According to SevenNet-0 (machine-learned potential), orthorhombic Ag3In2 (Fddd, no. 70) has a volume of the conventional unit cell (Z = 8) of 825.7 Å³.